DFT results

According to r2SCAN+rVV10, ZrSrSb2 (space group R-3m) has a field gradient Vzz (Sr) of -0.13 ×10²¹ V/m², a field gradient's asymmetry (Sr) of 0.00, a quadrupole coupling size (Sr) of 0.988 MHz, a highest NQR line (Sr) of 0.165 MHz, a field gradient Vzz (Zr) of -2.69 ×10²¹ V/m² and a field gradient's asymmetry (Zr) of 0.00.
At the r2SCAN+rVV10 level, NpHgNaCl6 (space group P312) shows an electron effective mass of 1.20 m_e.